{"formula": "trigonal La2O2Se (01-11) covered by fcc Ag (100)", "xc": "r²SCAN+rVV10", "shortest distance across [Å]": 2.48, "interface dipole [eV]": 1.17}